Simulation summary

YGaO3 (P4mm) was studied in HSE06+BSE, where its refractive index n at 589 nm with electron-hole interaction equals 2.074.
Within HSE06, Li2TlPSe4 (I-42m, #121) is found to have a calculated band gap Eg of 2.04 eV.
Within r²SCAN, Sc5Pd2Bi (I4/mcm, #140) is found to have a formation energy of -0.69 eV/atom.
Within r²SCAN, the PrAu2In(100) surface (Fm-3m, #225) (terminated by 2 Au over PrIn) is found to have an electron work function of 4.58 eV.
the β-AlInxGa1−xO3 (x = 0.25)–β-Al1.5In0.25Ga0.25O3 heterointerface, (001) orientation, at the in-plane lattice constant of β-Al1.25Ga0.75O3 was studied in a dielectric-dependent hybrid+SOC (remark: this method failed a lab check: barrier for holes), where its hole barrier from the first layer into the second layer equals 0.142 eV.
VMo2Si3C6 (P3m1, #156) was studied in r²SCAN, where its atomic volume equals 11.4 Å^3/atom.
La2NCl (R-3m, #166) was studied in PBEsol, where its lowest ω_opt(Γ) (< 0 if imaginary) equals 108.2 cm-1, its 300 K lattice-scattering resistivity in the basal plane equals 15.27 μΩ·cm, its phonon contribution to the c-axis resistivity at room temperature equals 181.8 μΩ·cm, its λep equals 0.155 and its electron mean free path (EMFP) at room temperature equals 15.27 nm.
P42/mnm TiO2(110) on P63/mmc TlInS2(0001) was studied in r2SCAN+rVV10 with HSE06 band edges, where its hole barrier from the film into the substrate equals -2.76 eV and its electron barrier from the substrate into the film equals -0.17 eV.
The V_Rh defect in RhSF (P3m1, #156) was studied in r2SCAN+rVV10 with HSE06 band edges, where its unpaired-electron count n_unp at a net charge of -1 equals 2 and its unpaired-electron count n_unp at a net charge of -2 equals 1.
cubic Pb2ScTaO6 (Fm-3m) was studied in r²SCAN, where its frequency of the uppermost O NQR line equals 0.273 MHz.
The neutral Ne_i defect in Au8In3 (C2/m, #12) (33-atom cell, In-rich) was studied in r²SCAN, where its E_form equals 3.22 eV.
Within r2SCAN+rVV10 with HSE06 band edges, a film of GdAlO3(001) (Pnma) on CaCN2(01-12) (R-3m) (remark: 4f levels left out) is found to have a hole barrier from the film into the substrate of -1.05 eV and an electron barrier from the substrate into the film of 0.928 eV.
LaTaO4 (P21/c, #14) was studied in r²SCAN, where its electron effective mass equals 0.71 m_0.
Within r²SCAN, the Ba2RuF8(20-1) surface (C2/m, #12) (terminated by F over F and Ba) is found to have a local moment on the ruthenium atoms nearest the surface of 1.10 μ_B.
Within r2SCAN+rVV10 with HSE06 band edges, a film of YPO4(110) (I41/amd) on SnO2(101) (P42/mnm) is found to have a hole barrier from the film into the substrate of -0.783 eV and an electron barrier from the substrate into the film of 4.24 eV.
Within HSE06, LiCaBi (P-62m, #189) is found to have a calculated band gap Eg of 1.19 eV.